Compound & Symmetry & Theory & ω$_{p}$ [eV] & rms electron group velocity at E$_{F}$ [×10⁵ m/s] & ρ$_{0λ}$ product [×10⁻¹⁶ Ω m²] & Plasma frequency along the direction where it is lowest [eV] & Maximum plasma frequency [eV] & Resistivity–mean free path product along the best axis [×10⁻¹⁶ Ω m²] \\
\hline
MgNi$_{7}$As$_{2}$ & I4/mmm, No. 139 & r²SCAN & 3.64 & 4.07 & 16.6 & 3.55 & 3.81 & 15.6 \\